Ti3VAl2C2 (P3m1) was studied in OFR2, where its unit cell volume (8 atoms) equals 105.3 Å³.